[r²SCAN + SOC] Co9Ti4 (R-3m): spin part of the magnetisation = 0.79 T